Calculated properties

Crystal, Space group, System, Functional, Remark, Energy relative to the P1 order [meV/atom]
monoclinic Se3S, "C2, No. 5", "C2 ordering, 0% unlike pairs", r2SCAN+D3(BJ), -, -10.36
triclinic Au2N4TeSe, "P-1, No. 2", "P-1 ordering, 67% unlike pairs", LDA, doubtful: it includes the strain energy of another functional's geometry, -2.359